r2SCAN predicts that ScHf5N5 (C2/m) has an energy above hull of 32 meV/atom, a cohesive energy of 7.25 eV/atom, a states at Fermi level of 0.34 per eV per atom, an unenhanced Sommerfeld coefficient of 8.8 mJ/(mol K²), a density of 12.12 g/cm³ and a formation energy with spin-orbit coupling of -1.814 eV/atom.
r2SCAN predicts that MgTi3N4 (Cmmm) has an energy above hull of 0.0 meV/atom, a cohesive energy of 6.13 eV/atom, a states at Fermi level of 0.31 per eV per atom, an unenhanced Sommerfeld coefficient of 5.84 mJ/(mol K²) and a density of 4.87 g/cm³.
r2SCAN gives CePdSn (Pnma) an energy above hull of 0.0 meV/atom, a cohesive energy of 4.71 eV/atom, a states at Fermi level of 0.84 per eV per atom, an unenhanced Sommerfeld coefficient of 5.91 mJ/(mol K²), a density of 8.51 g/cm³ and a formation energy with spin-orbit coupling of -0.928 eV/atom.
r2SCAN predicts that MgNiIr2B (P4/mmm) has an energy above hull of 99 meV/atom, a cohesive energy of 5.68 eV/atom, a states at Fermi level of 0.29 per eV per atom, an unenhanced Sommerfeld coefficient of 3.45 mJ/(mol K²), a density of 12.31 g/cm³ and a formation energy with spin-orbit coupling of -0.300 eV/atom.
r2SCAN predicts that TiTaAuC (R3m) has an energy above hull of 101 meV/atom, a cohesive energy of 6.54 eV/atom, a states at Fermi level of 0.25 per eV per atom, an unenhanced Sommerfeld coefficient of 2.36 mJ/(mol K²), a density of 12.69 g/cm³ and a formation energy with spin-orbit coupling of -0.629 eV/atom.
r2SCAN predicts that Hf4PtGe (P4/mcc) has an energy above hull of 47 meV/atom, a cohesive energy of 6.57 eV/atom, a states at Fermi level of 0.83 per eV per atom, an unenhanced Sommerfeld coefficient of 11.76 mJ/(mol K²), a density of 13.9 g/cm³ and a formation energy with spin-orbit coupling of -0.740 eV/atom.
r2SCAN gives SrNi4Al8 (I4/mmm) an energy above hull of 70 meV/atom, a cohesive energy of 4.27 eV/atom, a states at Fermi level of 0.29 per eV per atom, an unenhanced Sommerfeld coefficient of 9.0 mJ/(mol K²) and a density of 4.70 g/cm³.
r2SCAN predicts that Hf2Ni3Pt3 (Pmmm) has an energy above hull of 13 meV/atom, a cohesive energy of 6.31 eV/atom, a states at Fermi level of 0.14 per eV per atom, an unenhanced Sommerfeld coefficient of 2.56 mJ/(mol K²), a density of 16.04 g/cm³ and a formation energy with spin-orbit coupling of -0.836 eV/atom.
r2SCAN gives Y3Ag3In8 (Immm) an energy above hull of 52 meV/atom, a cohesive energy of 3.25 eV/atom, a states at Fermi level of 0.35 per eV per atom, an unenhanced Sommerfeld coefficient of 11.6 mJ/(mol K²) and a density of 7.63 g/cm³.
r2SCAN gives TaPd6Au5 (Cmmm) an energy above hull of 0.0 meV/atom, a cohesive energy of 4.40 eV/atom, a states at Fermi level of 0.28 per eV per atom, an unenhanced Sommerfeld coefficient of 8.0 mJ/(mol K²), a density of 15.54 g/cm³ and a formation energy with spin-orbit coupling of -0.267 eV/atom.
r2SCAN predicts that Ba2NiCuZn6 (Fm-3m) has an energy above hull of 76 meV/atom, a cohesive energy of 2.29 eV/atom, a states at Fermi level of 0.57 per eV per atom, an unenhanced Sommerfeld coefficient of 13.4 mJ/(mol K²) and a density of 6.11 g/cm³.
r2SCAN predicts that HfRu3B (Pm-3m) has an energy above hull of 19 meV/atom, a cohesive energy of 6.81 eV/atom, a states at Fermi level of 0.40 per eV per atom, an unenhanced Sommerfeld coefficient of 4.75 mJ/(mol K²), a density of 11.95 g/cm³ and a formation energy with spin-orbit coupling of -0.517 eV/atom.
r2SCAN predicts that Sc5P4O (I4) has an energy above hull of 84 meV/atom, a cohesive energy of 5.58 eV/atom, a states at Fermi level of 0.20 per eV per atom, an unenhanced Sommerfeld coefficient of 4.7 mJ/(mol K²) and a density of 3.46 g/cm³.
r2SCAN gives ScRh3Ga2 (P-3m1) an energy above hull of 3 meV/atom, a cohesive energy of 5.28 eV/atom, a states at Fermi level of 0.24 per eV per atom, an unenhanced Sommerfeld coefficient of 3.42 mJ/(mol K²) and a density of 9.50 g/cm³.
r2SCAN predicts that Ni5Pt7 (C2/m) has an energy above hull of 45 meV/atom, a cohesive energy of 5.34 eV/atom, a states at Fermi level of 0.92 per eV per atom, an unenhanced Sommerfeld coefficient of 26.2 mJ/(mol K²), a density of 16.85 g/cm³ and a formation energy with spin-orbit coupling of -0.074 eV/atom.
r2SCAN predicts that Mg3Au4Zn2 (C2/m) has an energy above hull of 68 meV/atom, a cohesive energy of 2.83 eV/atom, a states at Fermi level of 0.26 per eV per atom, an unenhanced Sommerfeld coefficient of 5.58 mJ/(mol K²), a density of 10.86 g/cm³ and a formation energy with spin-orbit coupling of -0.418 eV/atom.
r2SCAN predicts that LaPdGa6 (P4/mmm) has an energy above hull of 0.0 meV/atom, a cohesive energy of 3.71 eV/atom, a states at Fermi level of 0.30 per eV per atom, an unenhanced Sommerfeld coefficient of 5.68 mJ/(mol K²) and a density of 7.25 g/cm³.
r2SCAN predicts that EuIrGa2 (Cmcm) has an energy above hull of 17 meV/atom, a cohesive energy of 4.43 eV/atom, a states at Fermi level of 0.76 per eV per atom, an unenhanced Sommerfeld coefficient of 7.16 mJ/(mol K²), a density of 10.02 g/cm³ and a formation energy with spin-orbit coupling of -0.683 eV/atom.
r2SCAN predicts that ZrPtAl (Pnma) has an energy above hull of 9 meV/atom, a cohesive energy of 6.12 eV/atom, a states at Fermi level of 0.50 per eV per atom, an unenhanced Sommerfeld coefficient of 3.54 mJ/(mol K²), a density of 9.78 g/cm³ and a formation energy with spin-orbit coupling of -1.136 eV/atom.
r2SCAN gives Mn2Pt5In (Pbam) an energy above hull of 15 meV/atom, a cohesive energy of 5.26 eV/atom, a states at Fermi level of 0.29 per eV per atom, an unenhanced Sommerfeld coefficient of 5.44 mJ/(mol K²), a density of 15.96 g/cm³ and a formation energy with spin-orbit coupling of -0.570 eV/atom.
r2SCAN predicts that TiPd2CuAu (P21/m) has an energy above hull of 47 meV/atom, a cohesive energy of 4.46 eV/atom, a states at Fermi level of 0.59 per eV per atom, an unenhanced Sommerfeld coefficient of 7.00 mJ/(mol K²), a density of 11.67 g/cm³ and a formation energy with spin-orbit coupling of -0.429 eV/atom.
r2SCAN predicts that Mg13Ir (C2/m) has an energy above hull of 6 meV/atom, a cohesive energy of 2.21 eV/atom, a states at Fermi level of 0.31 per eV per atom, an unenhanced Sommerfeld coefficient of 10.1 mJ/(mol K²), a density of 2.87 g/cm³ and a formation energy with spin-orbit coupling of -0.109 eV/atom.
r2SCAN predicts that Sc12Ni6Pd (Im-3) has an energy above hull of 50 meV/atom, a cohesive energy of 4.59 eV/atom, a states at Fermi level of 0.90 per eV per atom, an unenhanced Sommerfeld coefficient of 40.5 mJ/(mol K²) and a density of 4.66 g/cm³.
r2SCAN gives SrLa2Pd4Ge4 (Immm) an energy above hull of 15 meV/atom, a cohesive energy of 4.67 eV/atom, a states at Fermi level of 0.63 per eV per atom, an unenhanced Sommerfeld coefficient of 16.5 mJ/(mol K²) and a density of 7.57 g/cm³.